formula & symmetry & method & logarithmic mean energy of the phonons that couple in r2SCAN [meV] & London penetration depth without defects in r2SCAN [nm] & coherence length without defects in r2SCAN [nm] & spread of the superconducting gap over the Fermi surface in r2SCAN [%] & product of λ and the phonons' mean square energy in r2SCAN [meV²] \\
\hline
Nb$_{2}$Ge & I4/mcm, no. 140 & r2SCAN & 16.5 & 78 & 49 & 78 & 251 \\